DFT results

crystal & space group & theory & result \\
\hline
ZrTeSe & P3m1 & DFT (LDA) & cell volume V 77.20 Å³; number of atoms in the cell 3 \\
Al2SeSBr2 & P-1 & r2SCAN+D4 & unit cell volume (Z = 2) 328.9 Å³ \\
Zr$_4$Si$_2$CN & P$\bar{3}$m1 & hybrid DFT (HSE06) & unit cell volume 124.9 Å³; number of formula units Z 1 \\
TiPt$_2$Se$_3$Te$_3$ & P3m1 & HSE06+D3(BJ) & unit-cell volume 195.1 Å³; number of formula units Z 1 \\
SrBi2O4 & C2/m & r2SCAN+D3(BJ) & unit-cell volume (Z = 4) 502.3 Å³; volume per atom 17.94 Å³ \\
tetragonal CsZn4As3 & P4/mmm & DFT (r2SCAN) & cell volume (Z = 1) 186.3 Å³ \\
Sc4TaN4 & P3m1 & DFT (r2SCAN) & unit cell volume 110.7 Å³; number of formula units Z 1 \\
Ti$_2$VAu & P4/mmm & mBEEF & cell volume V 62.46 Å³; number of atoms in the cell 4 \\